MGGAC predicts that InLi2Se4Y [P2/m, No. 10] has an effective mass of electrons of 0.45 mₑ. DFT-r2SCAN gives Ga2Si5Sr4 [P2/m, No. 10] a mean imaginary part of the interband dielectric function from 800 to 2500 nm of 21.